## KNaH2 (space group P4/mmm)
BLYP+D3(BJ) results
unit cell volume: 67.93 Å³
number of formula units Z: 1